Simulation summary

formula  space group  system  theory  remark  result  experimental value
germanium(IV) selenide (GeSe2)  I-42d  (110) in-plane biaxial strain of +3%  GGA-PBEsol  -  wavenumber of the lowest-lying optical phonon at the Brillouin zone centre (negative if imaginary) 41.95 cm-1; relative permittivity εr (electronic contribution, averaged over directions) 7.996; isotropically averaged refractive index n(λ → ∞) 2.828  unstrained GeSe2 (phase not stated): refractive index 3.32 (at 589 nm, greatest principal value)
aluminium tetraoxycarbide (Al4CO4)  Cmc21  -  r²SCAN  -  wavenumber of the lowest-lying optical phonon at the Brillouin zone centre (negative if imaginary) 158.4 cm-1; relative permittivity εr (electronic contribution, averaged over directions) 3.143; isotropically averaged refractive index n(λ → ∞) 1.773  Al4CO4 (orthorhombic): refractive index 1.985 (at 589 nm, least principal value)
LaTi5Al4  P4/mmm  -  GGA-PBEsol  -  wavenumber of the lowest-lying optical phonon at the Brillouin zone centre (negative if imaginary) 70.09 cm-1  -
IrRhCu2  P4mm  -  GGA-PBEsol  -  wavenumber of the lowest-lying optical phonon at the Brillouin zone centre (negative if imaginary) 120.3 cm-1; phonon resistivity ρph perpendicular to c at T = 300 K 15.13 μΩ cm; phonon-limited resistivity along the c axis at 300 K 15.84 μΩ cm; λ 0.321; electron mean free path at 300 K 6.869 nm  -
ZrSi2C3  Imm2  uniaxial strain ε = +3% along [010]  HSE  -  wavenumber of the lowest-lying optical phonon at the Brillouin zone centre (negative if imaginary) 181.2 cm-1  -
CdY2PbO6  R3  same cell size and shape as CdBi2PbO6  SevenNet-l3i5 (machine-learned potential)  -  wavenumber of the lowest-lying optical phonon at the Brillouin zone centre (negative if imaginary) 62.41 cm-1  -
Sn3Si2  I41/amd  -  GGA-PBEsol  -  wavenumber of the lowest-lying optical phonon at the Brillouin zone centre (negative if imaginary) 35.32 cm-1  -
AlAsSiS  P3m1  -  rev-vdW-DF2  -  wavenumber of the lowest-lying optical phonon at the Brillouin zone centre (negative if imaginary) 79.54 cm-1; lattice thermal conductivity at 300 K, averaged over x, y and z 25.37 W/m-K; lattice thermal conductivity κ⊥ (normal to c) at 300 K 36.67 W/m-K; κL,c(300 K) 2.754 W/m-K; isotopically pure lattice thermal conductivity κ_pure at 300 K, averaged over x, y and z 25.61 W/m-K  -
Ca2ZrSnN4  P2/m  at p = 2 GPa  HSE12s  -  wavenumber of the lowest-lying optical phonon at the Brillouin zone centre (negative if imaginary) 115.0 cm-1  -
C15 ZrCr2  Fd-3m  -  rVV10  -  wavenumber of the lowest-lying optical phonon at the Brillouin zone centre (negative if imaginary) 183.3 cm-1  -
Na2La2SSe3  P3m1  -  r²SCAN  -  wavenumber of the lowest-lying optical phonon at the Brillouin zone centre (negative if imaginary) 17.46 cm-1; relative permittivity εr (electronic contribution, averaged over directions) 5.099; isotropically averaged refractive index n(λ → ∞) 2.258; ne − no -0.242  -
WAlS4  Cmmm  -  r²SCAN  -  wavenumber of the lowest-lying optical phonon at the Brillouin zone centre (negative if imaginary) -159.1 cm-1  -
CsK2Bi  Fm-3m  -  r²SCAN  -  wavenumber of the lowest-lying optical phonon at the Brillouin zone centre (negative if imaginary) 45.07 cm-1; lattice thermal conductivity at 300 K, averaged over x, y and z 0.444 W/m-K; isotopically pure lattice thermal conductivity κ_pure at 300 K, averaged over x, y and z 0.445 W/m-K  -
Y2Cu3Zn  Cm  -  GGA-PBEsol  -  wavenumber of the lowest-lying optical phonon at the Brillouin zone centre (negative if imaginary) 90.35 cm-1; λ 0.475; electron mean free path at 300 K 4.227 nm  -
TiVGe  I4/mmm  -  HSE12s  -  wavenumber of the lowest-lying optical phonon at the Brillouin zone centre (negative if imaginary) 138.5 cm-1  -
rock-salt ZnO  Fm-3m  +1% uniaxial strain along [001], other dimensions held  HSE  -  wavenumber of the lowest-lying optical phonon at the Brillouin zone centre (negative if imaginary) 200.7 cm-1  -
In3Ga2AlAs6  P-4m2  -  GGA-PBEsol  -  wavenumber of the lowest-lying optical phonon at the Brillouin zone centre (negative if imaginary) 41.87 cm-1; lattice thermal conductivity at 300 K, averaged over x, y and z 15.29 W/m-K; lattice thermal conductivity κ⊥ (normal to c) at 300 K 17.09 W/m-K; κL,c(300 K) 11.69 W/m-K; isotopically pure lattice thermal conductivity κ_pure at 300 K, averaged over x, y and z 15.34 W/m-K  -
In2AlAs2Bi  Cm  -  GGA-PBEsol  -  wavenumber of the lowest-lying optical phonon at the Brillouin zone centre (negative if imaginary) 30.65 cm-1; lattice thermal conductivity at 300 K, averaged over x, y and z 5.509 W/m-K; isotopically pure lattice thermal conductivity κ_pure at 300 K, averaged over x, y and z 5.511 W/m-K  -
Nb4Si3GeSe4  I-42m  -  r²SCAN+D3(BJ)  -  wavenumber of the lowest-lying optical phonon at the Brillouin zone centre (negative if imaginary) 92.65 cm-1  -
BaSbO3  R-3  (11-20) in-plane biaxial strain of -2.25%  r²SCAN  -  wavenumber of the lowest-lying optical phonon at the Brillouin zone centre (negative if imaginary) 59.12 cm-1  -
Ag12Sn3Au  Fmm2  -  PET-MAD-S 1.6 (machine-learned potential)  -  wavenumber of the lowest-lying optical phonon at the Brillouin zone centre (negative if imaginary) 57.34 cm-1  -
Rh4Fe  I4/m  -  HSE  not the ground state  wavenumber of the lowest-lying optical phonon at the Brillouin zone centre (negative if imaginary) 151.8 cm-1  -
Hf2Cr3Mn  R-3m  -  r²SCAN  -  wavenumber of the lowest-lying optical phonon at the Brillouin zone centre (negative if imaginary) 162.2 cm-1  -
Rb2CaMgF6  Fm-3m  at p = 1.5 GPa  r²SCAN  -  wavenumber of the lowest-lying optical phonon at the Brillouin zone centre (negative if imaginary) 86.01 cm-1  -
HfW3S6Te2  P3m1  -  rVV10  -  wavenumber of the lowest-lying optical phonon at the Brillouin zone centre (negative if imaginary) 12.52 cm-1  -
Pt8Cu2ZnHg  I4/mmm  -  GGA-PBEsol  -  wavenumber of the lowest-lying optical phonon at the Brillouin zone centre (negative if imaginary) 49.26 cm-1  -
Rb2KTlCl4  P2/m  -  LDA  -  wavenumber of the lowest-lying optical phonon at the Brillouin zone centre (negative if imaginary) 35.19 cm-1; relative permittivity εr (electronic contribution, averaged over directions) 2.979; isotropically averaged refractive index n(λ → ∞) 1.726  -
aluminium monoxycarbide (Al2CO)  I-42d  -  r²SCAN  -  wavenumber of the lowest-lying optical phonon at the Brillouin zone centre (negative if imaginary) 280.6 cm-1; lattice thermal conductivity at 300 K, averaged over x, y and z 43.35 W/m-K; lattice thermal conductivity κ⊥ (normal to c) at 300 K 40.89 W/m-K; κL,c(300 K) 48.26 W/m-K; isotopically pure lattice thermal conductivity κ_pure at 300 K, averaged over x, y and z 43.42 W/m-K  -
TiAl3-type Pd3In  -  uniaxial strain ε = +1.5% along [110]  GGA-PBEsol  -  wavenumber of the lowest-lying optical phonon at the Brillouin zone centre (negative if imaginary) 137.7 cm-1  -
Zr3S5Te  P3m1  uniaxial strain ε = -1.5% along [11-20]  r²SCAN+D3(BJ)  -  wavenumber of the lowest-lying optical phonon at the Brillouin zone centre (negative if imaginary) 21.99 cm-1  -
AgIn3P2Te2  P-4m2  -  N12  -  wavenumber of the lowest-lying optical phonon at the Brillouin zone centre (negative if imaginary) 26.03 cm-1  -
ScRhCu2  I4/mmm  -  GGA-PBEsol  -  wavenumber of the lowest-lying optical phonon at the Brillouin zone centre (negative if imaginary) 150.7 cm-1; phonon resistivity ρph perpendicular to c at T = 300 K 11.70 μΩ cm; phonon-limited resistivity along the c axis at 300 K 9.645 μΩ cm; λ 0.143; electron mean free path at 300 K 19.74 nm  -